Calculated properties

With r2SCAN with HSE06 band edges, we obtain for a nitrogen dopant on an oxygen site in ilmenite-type CuVO3 (R-3) a (0/1-) acceptor level above the valence band of 0.14 eV and a (0/1-) acceptor level below the conduction band of 1.32 eV.
Calculations on RbFe2AuBr8 (P-1) with r2SCAN+U+rVV10 yield an electron effective mass of 9.50 mₑ.
With r2SCAN+rVV10 with HSE06 band edges, we obtain for AlN(11-20) on BeAl2O4(101) a VBO (AlN − BeAl2O4) of 1.92 eV and a CBO (AlN − BeAl2O4) of -0.844 eV.
With r2SCAN, we obtain for Chevrel phase InMo6Se8 (R-3) an absolute value of the nuclear quadrupole coupling constant of molybdenum of 1.27 MHz and a highest-frequency Mo NQR line of 0.351 MHz.
With MACE-MPA-0 (machine-learned potential), we obtain for K2NaTa3O9 (P-3m1) a bulk modulus K of 179 GPa.
Calculations on an aluminum dopant on a silicon site in a sheet of silicon monophosphide (SiP) (1 in 32) with r2SCAN (remark: doubtful) yield a CBM depth below vacuum of 5.8 eV.
With r2SCAN+U, we obtain for SrMn(CO3)2 (R-3) a band-gap shift per unit pressure of -59.7 meV/GPa, a computed derivative of the band gap with respect to ln V of 4.85 eV, a computed dE_g^dir/d ln V of 4.85 eV, a relative change in magnetic moment per unit volumetric strain, (dM/M)/(dV/V) of 0.04 and a hydrostatic bulk modulus of 81.3 GPa.
With r2SCAN, we obtain for Cu2ZrTeSeS (C2/m) a reflectivity at 450 nm of 37 %, a reflectivity at 550 nm of 40 %, a reflectivity at 633 nm of 41 % and a reflectivity at 650 nm of 41 %.
Calculations on NiPdSi2 (P21/m) with r2SCAN yield a formation energy per atom of -0.5 eV per atom.
Calculations on (Ta2O5)0.37(TiO2)0.493(SiO2)0.137 glass with r2SCAN+rVV10 (remark: a learned potential made the glass) yield a glass-limit thermal conductivity at 300 K from Cahill's formula of 0.91 W/m-K, a Cahill minimum lattice thermal conductivity κ_min at high temperature of 1.0 W/m-K, a longitudinal sound velocity of 4.69 km/s and a shear wave speed of 2.63 km/s.
Calculations on Mn2Ge (I4/mmm) with r2SCAN yield a formation energy per atom of -0.2 eV per atom.
With r2SCAN, we obtain for Ti2NbGe (P21/m) an average distance between Ti and its 11 nearest neighbours of 2.843 Å and an average distance between Nb and its 11 nearest neighbours of 2.832 Å.